DFT results

r2SCAN+rVV10 predicts that R-3c Al2O3(01-12)/F-43m BeS(110) has a work of separation of 1.29 J/m², a shortest distance across of 1.65 Å and an interface dipole of -1.83 eV. r2SCAN+rVV10 gives Pm-3m HoTl(110)/Fm-3m KBr(110) (remark: this method failed a lab check: work of separation) a work of separation of 0.550 J/m². r2SCAN+rVV10 gives Pnma YScO3(001)/Fd-3m MgAl2O4(110) a work of separation of 2.63 J/m², a shortest distance across of 1.77 Å and an interface dipole of -0.77 eV. r2SCAN+rVV10 gives Im-3m Nb(110) on Fm-3m RbBr(100) (remark: this method failed a lab check: work of separation) a work of separation of 0.46 J/m². r2SCAN+rVV10 predicts that Fm-3m Cu(111)/P6_3mc ZnO(0001)A (remark: this method failed a lab check: work of separation) has a work of separation of 1.93 J/m². r2SCAN+rVV10 gives Fm-3m NaI(100)/P-4m2 HgCdTe2(001) [zincblende (100)] a work of separation of 0.339 J/m², a shortest distance across of 3.24 Å and an interface dipole of -0.302 eV. r2SCAN+rVV10 predicts that Im-3m Fe(100)/P-4m2 InGaSb2(001) [zincblende (100)] (remark: this method failed a lab check: work of separation) has a work of separation of 1.99 J/m². r2SCAN+rVV10 gives P6/mmm YGa2(10-11)/P6_3/mmc AlTi4N3(0001) a work of separation of 3.32 J/m², a shortest distance across of 2.56 Å and a contact potential of -0.724 eV. r2SCAN+rVV10 gives Pbam Y4C5(100)/Fm-3m SrO(100) (remark: this method failed a lab check: work of separation) a work of separation of 0.885 J/m². r2SCAN+rVV10 gives P2_1/c Pd7Se2(001)/R-3m Bi(0001) a work of separation of 1.53 J/m², a shortest distance across of 2.70 Å and a contact potential of 0.85 eV. r2SCAN+rVV10 gives Fm-3m Au(110)/P2_12_12 As2SO6(001) (remark: this method failed a lab check: work of separation) a work of separation of 0.418 J/m². r2SCAN+rVV10 gives double-layer LiReO2F4 a work of separation of 0.297 J/m², a shear stiffness of 38.2 GPa/nm and a gap between the layers' outermost nuclei of 1.799 Å. r2SCAN+rVV10 gives Im-3m Nb(110)/P2/c ScTaO4(010) (remark: this method failed a lab check: work of separation) a work of separation of 1.95 J/m². r2SCAN+rVV10 predicts that Fm-3m Cu(111)/C2/m Lu2Si2O7(110) (remark: this method failed a lab check: work of separation) has a work of separation of 0.91 J/m². r2SCAN+rVV10 predicts that I-4 Cu2ZnSnSe4(100) on Fm-3m Ba2MgWO6(100) has a work of separation of 0.588 J/m², a shortest distance across of 1.86 Å and an interface dipole of 2.36 eV. r2SCAN+rVV10 predicts that F-43m AlSb(111)A on F-43m InP(111)B, fit 4 has a work of separation of 2.26 J/m², a shortest distance across of 2.37 Å and an interface dipole of -0.56 eV. r2SCAN+rVV10 gives the V(110)–pseudobrookite-type Ta3N5(110) interface (remark: this method failed its lab check) a work of separation of 3.87 J/m², a work of adhesion (at most twice the metal's surface energy) of 3.87 J/m² and a contact angle of 71 degrees. r2SCAN+rVV10 predicts that Fm-3m Al(100)/I4/mmm Ba2SnO4(001) (remark: this method failed a lab check: work of separation) has a work of separation of 0.937 J/m². r2SCAN+rVV10 predicts that the Ta(110)–B-terminated aluminium diboride-type NbB2(0001) interface (remark: this method failed its lab check) has a work of separation of 6.61 J/m², a work of adhesion (at most twice the metal's surface energy) of 5.72 J/m² and a contact angle of 0 degrees. r2SCAN+rVV10 predicts that Im-3m W(110) on Pm-3m LaSn3(110) has a work of separation of 2.77 J/m², a shortest distance across of 2.69 Å and a contact potential of 0.60 eV. r2SCAN+rVV10 gives the Bi(0001)–N-terminated TaN(10−12) (tungsten carbide type) interface a work of separation of 0.59 J/m², a work of adhesion (at most twice the metal's surface energy) of 0.59 J/m², a contact angle of 26 degrees and a spacing of 2.21 Å. r2SCAN+rVV10 predicts that P6_3/mmc CuAlO2(10-10)/Fm-3m MgO(100) has a work of separation of 1.14 J/m², a shortest distance across of 1.94 Å and an interface dipole of 1.80 eV. r2SCAN+rVV10 predicts that R-3m Y2C(0001)/Fd-3m Ag2MoO4(111) (remark: this method failed a lab check: work of separation) has a work of separation of 3.86 J/m². r2SCAN+rVV10 gives P6_3/mmc C(0001)/Fd-3m Ge(100) (remark: this method failed a lab check: work of separation) a work of separation of 0.23 J/m².